[PBEsol] CuAg2Al (space group I4/mmm): volume of the conventional unit cell = 118.6 Å³, number of formula units Z = 2
[r²SCAN] scheelite-type PbWO4 (space group I4_1/a, no. 88): volume of the conventional unit cell (Z = 4) = 361.4 Å³